Calculated properties

Formula  Space group  Method  Result
triclinic nickel cobalt oxide NiCoO3  P-1  r2SCAN+U  m*_DOS (electrons) 4.7 m₀; N_c at room temperature 2.6e+20 cm^-3; separation between the lowest conduction band and the next one of the same spin 0.06 eV; hole eff. mass 3.1 m₀; hole density-of-states effective mass 7.5 m₀; effective density of states at the valence band edge at room temperature 5.1e+20 cm^-3
P2H  C2/m  r2SCAN+rVV10  m*_DOS (electrons) 0.82 m₀; N_c at room temperature 1.9e+19 cm^-3; energy of the next conduction band above the lowest one 0.34 eV; hole eff. mass 0.51 m₀; hole density-of-states effective mass 0.58 m₀; effective density of states at the valence band edge at room temperature 1.1e+19 cm^-3
rhombohedral Cr2Ca6N6H  R-3  r2SCAN  m*_DOS (electrons) 3.5 m₀; N_c at room temperature 1.6e+20 cm^-3; separation between the lowest conduction band and the next one of the same spin 0.02 eV; hole eff. mass 7.0 m₀; hole density-of-states effective mass 7.4 m₀; effective density of states at the valence band edge at room temperature 5e+20 cm^-3
triclinic MnCa2SbO6  P-1  r2SCAN+U  m*_DOS (electrons) 1.8 m₀; N_c at room temperature 6.2e+19 cm^-3; separation between the lowest conduction band and the next one of the same spin 0.66 eV; separation between the spin-up and spin-down conduction band minima 1.33 eV; hole eff. mass 1.3 m₀; hole density-of-states effective mass 0.95 m₀
monoclinic thallium lanthanum plutonium sulfide Tl3La2PuS6  C2/m  r2SCAN+rVV10  m*_DOS (electrons) 14 m₀; N_c at room temperature 1.3e+21 cm^-3; separation between the lowest conduction band and the next one of the same spin 0.06 eV; hole density-of-states effective mass 20 m₀; effective density of states at the valence band edge at room temperature 2.3e+21 cm^-3; ΔE to next VB (same spin) 0.13 eV
tetragonal barium iron oxide Ba2Fe2O5  P4/mmm  r2SCAN+U  m*_DOS (electrons) 0.81 m₀; N_c at room temperature 1.8e+19 cm^-3; separation between the lowest conduction band and the next one of the same spin 0.84 eV; hole eff. mass 1.3 m₀; hole density-of-states effective mass 6.8 m₀; effective density of states at the valence band edge at room temperature 4.5e+20 cm^-3
monoclinic thallium silver thorium telluride Tl2Ag2ThTe4  C2/m  r2SCAN+rVV10  m*_DOS (electrons) 0.81 m₀; N_c at room temperature 1.8e+19 cm^-3; energy of the next conduction band above the lowest one 0.73 eV; hole eff. mass 1.1 m₀; hole density-of-states effective mass 1.3 m₀; effective density of states at the valence band edge at room temperature 3.6e+19 cm^-3
monoclinic barium titanium oxide BaTiO3  P2_1/m  r2SCAN  m*_DOS (electrons) 4.6 m₀; N_c at room temperature 2.5e+20 cm^-3; energy of the next conduction band above the lowest one 0.22 eV; hole eff. mass 2.2 m₀; hole density-of-states effective mass 4.1 m₀; effective density of states at the valence band edge at room temperature 2.1e+20 cm^-3
orthorhombic potassium lithium cadmium bromide K2LiCdBr5  Cmc2_1  r2SCAN+rVV10  m*_DOS (electrons) 0.42 m₀; N_c at room temperature 6.8e+18 cm^-3; energy of the next conduction band above the lowest one 0.48 eV; hole eff. mass 3.9 m₀; hole density-of-states effective mass 5.8 m₀; effective density of states at the valence band edge at room temperature 3.5e+20 cm^-3
monoclinic Na2BrF8  C2/m  r2SCAN  m*_DOS (electrons) 20 m₀; N_c at room temperature 2.2e+21 cm^-3; separation between the lowest conduction band and the next one of the same spin 1.64 eV; separation between the spin-up and spin-down conduction band minima 1.64 eV; hole eff. mass 21 m₀; hole density-of-states effective mass 18 m₀
orthorhombic rubidium potassium aluminum arsenide Rb2KAlAs2  Ibam  r2SCAN+rVV10  m*_DOS (electrons) 0.19 m₀; N_c at room temperature 2e+18 cm^-3; energy of the next conduction band above the lowest one 1.11 eV; hole eff. mass 1.2 m₀; hole density-of-states effective mass 2.1 m₀; effective density of states at the valence band edge at room temperature 7.5e+19 cm^-3
trigonal MgTlIO6  P312  r2SCAN  m*_DOS (electrons) 0.24 m₀; N_c at room temperature 2.9e+18 cm^-3; energy of the next conduction band above the lowest one 4.78 eV; hole eff. mass 5.8 m₀; hole density-of-states effective mass 19 m₀; effective density of states at the valence band edge at room temperature 2e+21 cm^-3
monoclinic calcium bismuth copper selenide CaBiCuSe3  P2_1/m  r2SCAN+rVV10  m*_DOS (electrons) 0.97 m₀; N_c at room temperature 2.4e+19 cm^-3; energy of the next conduction band above the lowest one 0.20 eV; hole eff. mass 1.2 m₀; hole density-of-states effective mass 4.9 m₀; effective density of states at the valence band edge at room temperature 2.7e+20 cm^-3
triclinic C15H13ClO5  P-1  r2SCAN+rVV10  m*_DOS (electrons) 9.8 m₀; N_c at room temperature 7.7e+20 cm^-3; energy of the next conduction band above the lowest one 0.01 eV; hole eff. mass 31 m₀; hole density-of-states effective mass 11 m₀; effective density of states at the valence band edge at room temperature 8.7e+20 cm^-3
rhombohedral NaCoC2O6  R-3  r2SCAN+U  m*_DOS (electrons) 24 m₀; N_c at room temperature 2.9e+21 cm^-3; energy of the next conduction band above the lowest one 0.00 eV; separation between the spin-up and spin-down conduction band minima 0.00 eV; hole eff. mass 5.6 m₀; hole density-of-states effective mass 9.5 m₀
orthorhombic FeMgGeO4  Imma  r2SCAN+U  m*_DOS (electrons) 0.40 m₀; N_c at room temperature 6.3e+18 cm^-3; separation between the lowest conduction band and the next one of the same spin 1.17 eV; hole eff. mass 9.3 m₀; hole density-of-states effective mass 10 m₀; effective density of states at the valence band edge at room temperature 8e+20 cm^-3
orthorhombic manganese zinc hydride MnZn2H5  Imm2  r2SCAN  m*_DOS (electrons) 2.4 m₀; N_c at room temperature 9.4e+19 cm^-3; energy of the next conduction band above the lowest one 1.14 eV; hole eff. mass 2.8 m₀; hole density-of-states effective mass 4.2 m₀; effective density of states at the valence band edge at room temperature 2.2e+20 cm^-3
HgCdTe2  P3m1  r2SCAN+rVV10  m*_DOS (electrons) 0.030 m₀; N_c at room temperature 1.3e+17 cm^-3; energy of the next conduction band above the lowest one 1.28 eV; hole eff. mass 0.72 m₀; hole density-of-states effective mass 1.1 m₀; effective density of states at the valence band edge at room temperature 2.9e+19 cm^-3
monoclinic Hg3Bi2S2Cl8  C2/m  r2SCAN+rVV10  m*_DOS (electrons) 1.8 m₀; N_c at room temperature 6e+19 cm^-3; energy of the next conduction band above the lowest one 0.14 eV; hole eff. mass 2.3 m₀; hole density-of-states effective mass 6.0 m₀; effective density of states at the valence band edge at room temperature 3.6e+20 cm^-3
monoclinic calcium lanthanum plutonium nitride CaLaPuN3  P2_1/m  r2SCAN  m*_DOS (electrons) 1.0 m₀; N_c at room temperature 2.6e+19 cm^-3; separation between the lowest conduction band and the next one of the same spin 0.00 eV; separation between the spin-up and spin-down conduction band minima 0.25 eV; hole eff. mass 1.5 m₀; hole density-of-states effective mass 2.0 m₀
trigonal CuAcAsH  P3m1  r2SCAN  m*_DOS (electrons) 0.24 m₀; N_c at room temperature 3e+18 cm^-3; energy of the next conduction band above the lowest one 2.73 eV; hole eff. mass 0.27 m₀; hole density-of-states effective mass 0.53 m₀; effective density of states at the valence band edge at room temperature 9.6e+18 cm^-3
monoclinic ordered Sr2PBr0.5Cl0.5  P2/m  r2SCAN+rVV10  m*_DOS (electrons) 1.0 m₀; N_c at room temperature 2.6e+19 cm^-3; energy of the next conduction band above the lowest one 0.00 eV; hole eff. mass 3.2 m₀; hole density-of-states effective mass 4.4 m₀; effective density of states at the valence band edge at room temperature 2.4e+20 cm^-3
Ir4Ge5  P-4c2  r2SCAN  m*_DOS (electrons) 0.67 m₀; N_c at room temperature 1.4e+19 cm^-3; energy of the next conduction band above the lowest one 0.08 eV; hole eff. mass 0.31 m₀; hole density-of-states effective mass 1.2 m₀; effective density of states at the valence band edge at room temperature 3.3e+19 cm^-3
rhombohedral sodium yttrium neptunium selenide Na4YNp3Se8  R-3m  r2SCAN+rVV10  m*_DOS (electrons) 0.63 m₀; N_c at room temperature 1.3e+19 cm^-3; separation between the lowest conduction band and the next one of the same spin 0.01 eV; separation between the spin-up and spin-down conduction band minima 0.42 eV; hole eff. mass 1.3 m₀; hole density-of-states effective mass 2.1 m₀